Computed values

1. Sr8PtAu (C2/m): MS-B86bl cell volume 988.8 Å³, number of formula units Z 2
2. VMnO₄ (Cmmm): GGA-PBEsol cell volume 112.2 Å³, number of formula units Z 2